First-principles data

Tl3SeF (P21/m) by r²SCAN -> net magnetization 0.0 μB/atom